Calculations on monoclinic Sc3Se2Te2 [No. 12] with PBEsol yield a lowest Γ-point phonon frequency excluding acoustic modes (imaginary reported as negative) of 72.03 1/cm.

Calculations on tetragonal Hg2Mg2Se3Te [No. 115] (+0.8% (100) biaxial strain) with r²SCAN yield a lowest Γ-point phonon frequency excluding acoustic modes (imaginary reported as negative) of 12.63 1/cm.

Calculations on KSnH [Ama2] (-3% biaxial strain in the (001) plane, other dimensions held) with LDA yield a lowest Γ-point phonon frequency excluding acoustic modes (imaginary reported as negative) of 48.26 1/cm.

With r²SCAN, we obtain for hexagonal Hf6NiGe2 [No. 189] (uniaxial strain ε = +0.5% along [0001]) a lowest Γ-point phonon frequency excluding acoustic modes (imaginary reported as negative) of 97.77 1/cm.